Computed values

When intermetallic Ti$_{2}$Cu$_{3}$(101) (space group P4/nmm) (TiCu termination above TiCu and 2 Cu) is calculated with r2SCAN, the vertical relaxation of surface titanium (negative towards the centre of the slab) is -0.14 Å and the vertical relaxation of surface copper (negative towards the centre of the slab) is -0.16 Å.